DFT results

Within r2SCAN, Ti2NbAl5 (space group I4/mmm) is found to have an interband ε2 (0.5 eV) of 53, an interband ε2 (0.75 eV) of 27, an interband ε2 (1 eV) of 26, an interband ε2 (1.25 eV) of 22, an interband ε2 (1.5 eV) of 25 and an interband ε2 (2 eV) of 26.

SnCu$_2$AgTe$_4$ (space group I$\bar{4}$2m, No. 121) was studied in r²SCAN+rVV10, where its interband ε2 (3 eV) equals 7.8 and its interband ε2 (5 eV) equals 8.7.

Within r2SCAN, SnPt$_9$Sb$_2$ (space group P2/m, No. 10) is found to have an interband ε2 (3 eV) of 20 and an interband ε2 (5 eV) of 8.8.

Within r2SCAN, Ga$_3$Hf$_5$ (space group P6$_3$/mcm, No. 193) is found to have an interband ε2 (3 eV) of 9.9 and an interband ε2 (5 eV) of 7.1.

Within r2SCAN, In$_6$Au$_4$K (space group P$\bar{6}$m2, No. 187) is found to have an interband ε2 (3 eV) of 8.4 and an interband ε2 (5 eV) of 3.0.

Ni$_{12}$Li$_2$P$_7$ (space group P$\bar{6}$, No. 174) was studied in r2SCAN, where its interband ε2 (0.5 eV) equals 73, its interband ε2 (0.75 eV) equals 52, its interband ε2 (1 eV) equals 41, its interband ε2 (1.25 eV) equals 27, its interband ε2 (1.5 eV) equals 20 and its interband ε2 (2 eV) equals 18.

Within r2SCAN, PtPdSrP (space group Imm2, No. 44) is found to have an interband ε2 (3 eV) of 11 and an interband ε2 (5 eV) of 4.2.

Ta2WSi6 (space group C222) was studied in r2SCAN, where its interband ε2 (3 eV) equals 23 and its interband ε2 (5 eV) equals 22.

Within r2SCAN, ScMgIrCu (space group F-43m) is found to have an interband ε2 (0.5 eV) of 53, an interband ε2 (0.75 eV) of 44, an interband ε2 (1 eV) of 38, an interband ε2 (1.25 eV) of 25, an interband ε2 (1.5 eV) of 17 and an interband ε2 (2 eV) of 9.5.

Within r2SCAN, Sn$_5$In (space group P$\bar{1}$, No. 2) is found to have an interband ε2 (3 eV) of 6.0 and an interband ε2 (5 eV) of 4.3.

Within r2SCAN, GaIn$_4$IrLa (space group P4/mmm, No. 123) is found to have an interband ε2 (0.5 eV) of 49, an interband ε2 (0.75 eV) of 39, an interband ε2 (1 eV) of 31, an interband ε2 (1.25 eV) of 28, an interband ε2 (1.5 eV) of 24 and an interband ε2 (2 eV) of 24.

Within r2SCAN, Nb$_3$N$_2$ (space group R$\bar{3}$c, No. 167) is found to have an interband ε2 (3 eV) of 16 and an interband ε2 (5 eV) of 9.3.